Formula, Symmetry, Functional, Rb 4p orbital occupancy per atom, Normalized first moment of the occupied Rb 4p projected density of states about E_F [eV], Tl 6s orbital occupancy per atom, Normalized first moment of the occupied Tl 6s projected density of states about E_F [eV], Tl 6p orbital occupancy per atom, Se 4p orbital occupancy per atom
TlLiRbSe2, #12, r2SCAN+rVV10, 6.0, -11.94, 1.5, -5.95, 1.5, 4.9